First-principles data

crystal  space group  theory  nearest neighbours (Si–N) [Å]  nearest neighbours (Mg–N) [Å]  nearest neighbours (Sr–N) [Å]
SrMg3SiN4  I41/a  r2SCAN  1.76  2.00  2.64